Calculated properties

Q: What does DFT-r2SCAN give for GdPd2Al3 [P6/mmm]?
A: The surface energy for the energetically favored orientation and termination is 1.27 J/m^2.

Task: estimate the DFT-r2SCAN result for Ba1 Cu2 La3 N4 [Amm2, #38].
Answer: surface energy for the energetically favored orientation and termination 0.42 J/m^2 and work function of the most stable termination of the lowest-energy surface 1.43 eV